First-principles data

Compound & Space group & Case & Functional & Result \\
\hline
CaIrGa & Pnma & - & r²SCAN & plasma frequency 3.89 eV; rms Fermi velocity 5.15 ×10⁵ m/s; resistivity times mean free path 17.6 ×10⁻¹⁶ Ω m²; lowest plasma frequency 3.20 eV; highest plasma frequency 4.26 eV; resistivity times mean free path along best axis 14.5 ×10⁻¹⁶ Ω m² \\
CaAl2Si2-type BaMg2As2 & P-3m1 & La on Ba's site, in the growth that favours it most & r2SCAN+rVV10 with HSE06 band edges & formation energy with Fermi level at valence band top (charge +1) -1.26 eV; formation energy with Fermi level at valence band top (charge 0) 0.38 eV \\
AgInMg$_2$Se$_4$ & I$\bar{4}$2m, No. 121 & (110) slab, outermost layer AgInSe$_2$, subsurface Mg$_2$Se$_2$, from the bulk band edges & HSE & surface ionization energy 6.50 eV \\
nickel manganite & Imma, No. 74 & - & r2SCAN+U & field gradient Vzz (Ni) 5.20 ×10²¹ V/m²; field gradient's asymmetry (Ni) 0.07; quadrupole coupling size (Ni) 20.4 MHz; highest NQR line (Ni) 10.2 MHz \\